* 2H-CuGaO2 [P63/mmc, hexagonal]: PET-OMAD-S (machine-learned potential) entropy at 298.15 K 87.60 J/(mol K); vs experimental value: CuGaO2 (R-3m): standard entropy = 83.3 J/(mol K) (298 K)
* ordered Ti0.5Zr0.5B2 [P6/mmm, hexagonal]: PET-OMAD-S (machine-learned potential) entropy at 298.15 K 33.06 J/(mol K)
* wurtzite ZnSe [P63mc], at 3 GPa: DFT (PBEsol) entropy at 298.15 K 71.40 J/(mol K); vs experimental value: ZnSe (F-43m) at ambient pressure: standard entropy = 16.8 cal/(mol K) (298 K)
* CuAl2-type NiTa2: PET-OMAD-S (machine-learned potential) entropy at 298.15 K 108.09 J/(mol K)
* strontium gold phosphide (SrAuP) [P-6m2, hexagonal]: DFT (PBEsol) entropy at 298.15 K 117.36 J/(mol K)
* ordered In0.5Al0.5S [I4/mcm, tetragonal]: PET-OMAD-S (machine-learned potential) entropy at 298.15 K 63.70 J/(mol K)
* intermetallic Ag3In [P-6m2, hexagonal]: DFT (r2SCAN) entropy at 298.15 K 189.56 J/(mol K)
* KAuTe [P63/mmc]: DFT (PBEsol) entropy at 298.15 K 149.19 J/(mol K)
* zirconium nickel silicide (ZrNiSi4) [R-3m, rhombohedral]: DFT (r2SCAN) entropy at 298.15 K 135.36 J/(mol K)
* O8PVY2 [I-4m2, tetragonal]: DFT (PBEsol) entropy at 298.15 K 210.8 J/(mol K), n_∞ (orientational average) 1.961, Δn (n_e − n_o) 0.179
* SrZrN2 [R-3m]: PET-OMAD-S (machine-learned potential) entropy at 298.15 K 88.32 J/(mol K)
* quartz (O2Si) [P3221, trigonal], at 3 GPa: PET-OMAD-S (machine-learned potential) entropy at 298.15 K 42.66 J/(mol K); vs experimental value: O2Si (quartz, P3121) at ambient pressure: standard entropy = 41.84 J/(mol K) (298.15 K)